Computed values

Formula & Space group & Method & Result \\
\hline
Cu2FeTi3S8 & R-3m & r2SCAN & Ti-site V$_{zz}$ 1.55 ×10²¹ V/m²; η$_{Q}$(Ti) 0.00; Ti quadrupolar coupling magnitude 9.23 MHz; highest Ti NQR frequency 1.98 MHz \\
orthorhombic Ag$_{2}$Au$_{6}$Ge & Cmmm & r2SCAN & Ag-site V$_{zz}$ 2.13 ×10²¹ V/m²; η$_{Q}$(Ag) 0.98; Ge-site V$_{zz}$ -4.31 ×10²¹ V/m²; η$_{Q}$(Ge) 0.80; Ge quadrupolar coupling magnitude 20.4 MHz; highest Ge NQR frequency 3.22 MHz \\
Mn2CrVTe6 & R3 & r²SCAN+rVV10 & Cr-site V$_{zz}$ 0.40 ×10²¹ V/m²; η$_{Q}$(Cr) 0.00; Cr quadrupolar coupling magnitude 1.47 MHz; highest Cr NQR frequency 0.734 MHz; V-site V$_{zz}$ 1.36 ×10²¹ V/m²; η$_{Q}$(V) 0.00 \\
monoclinic Y$_{4}$GeTeS$_{2}$ & P2/m & r2SCAN & Ge-site V$_{zz}$ -0.77 ×10²¹ V/m²; η$_{Q}$(Ge) 0.13; Ge quadrupolar coupling magnitude 3.65 MHz; highest Ge NQR frequency 0.607 MHz; Te-site V$_{zz}$ 4.48 ×10²¹ V/m²; η$_{Q}$(Te) 0.35 \\
Ti5Mn4Ru & P4/mmm & r2SCAN & Ru-site V$_{zz}$ 0.59 ×10²¹ V/m²; η$_{Q}$(Ru) 0.00; Ru quadrupolar coupling magnitude 6.53 MHz; highest Ru NQR frequency 1.96 MHz \\
monoclinic K$_{3}$Tl$_{2}$RhO$_{6}$ & C2/m & r2SCAN & Tl-site V$_{zz}$ 19.5 ×10²¹ V/m²; η$_{Q}$(Tl) 0.01; Rh-site V$_{zz}$ -1.59 ×10²¹ V/m²; η$_{Q}$(Rh) 0.02 \\
rhombohedral Y$_{8}$SiP$_{3}$Te$_{4}$ & R$\bar{3}$m & r²SCAN+rVV10 & Si-site V$_{zz}$ 0.32 ×10²¹ V/m²; η$_{Q}$(Si) 0.00; P-site V$_{zz}$ -0.41 ×10²¹ V/m²; η$_{Q}$(P) 0.69 \\
orthorhombic Mg$_{3}$In$_{2}$Ga & Cmmm & r2SCAN & Ga-site V$_{zz}$ -3.66 ×10²¹ V/m²; η$_{Q}$(Ga) 0.14; Ga quadrupolar coupling magnitude 15.1 MHz; highest Ga NQR frequency 7.60 MHz \\